HSE gives Sc2Co (space group I4/mcm) a unit cell volume of 222.1 Å³ and a number of formula units Z of 4. PBE+D3(BJ) predicts that monoclinic SnSSe (space group P2/m) has a unit cell volume (6 atoms) of 144.6 Å³ and a volume per atom of 24.10 Å³. SG4 gives orthorhombic InAgZr (space group Cmcm) a unit cell volume of 238.3 Å³ and a number of formula units Z of 4. r²SCAN predicts that KTiF4 (space group Cmcm) has a unit cell volume (Z = 4) of 377.3 Å³ and a volume per atom of 15.72 Å³. GGA-PBEsol predicts that rhombohedral Cd$_4$MgSe$_2$Te$_3$ (space group R3m) has a unit cell volume (hexagonal axes) of 944.8 Å³ and a number of formula units Z of 3. PET-OMAD-S (machine-learned potential) gives rhombohedral ZnNa$_4$Sb$_2$ (space group R$\bar{3}$m) a unit cell volume (hexagonal axes, Z = 3) of 662.4 Å³. r²SCAN predicts that monoclinic W$_2$S (space group C2/m) has a unit cell volume of 406.3 Å³ and a number of formula units Z of 8. r²SCAN gives orthorhombic GaO (space group Imm2) a unit cell volume of 122.4 Å³, a number of formula units Z of 4 and a volume per atom of 15.29 Å³.